Calculated properties

| compound | symmetry | system | method | theoretical smallest direct gap [eV] |
|---|---|---|---|---|
| orthorhombic GeS$_{2}$ | Fdd2, no. 43 | (010) surface plane, 20.7 Å slab | hybrid DFT (HSE06) | 2.748 |